Simulation summary

* orthorhombic AlSbO$_{4}$ (Cmmm, orthorhombic), gap: G0W0, wavelength: 589, thickness: 500: an independent-particle absorption spectrum (r2SCAN, shifted to G0W0's gap) calculated absorption onset relative to the band gap 0.72 eV, real part of the complex refractive index at 589 nm 1.84, Δn at 589 nm 0.072